First-principles data

We ran r²SCAN on La<sub>4</sub>Ag<sub>2</sub>N [I4/mmm] and found that its E<sub>hull</sub> is 60 meV per atom, its atomisation energy per atom is 4.31 eV atom⁻¹, its density of states at the Fermi level is 0.94 per eV per atom, its Sommerfeld constant without mass enhancement is 15.47 mJ/(mol K²) and its ρ is 6.61 g cm⁻³.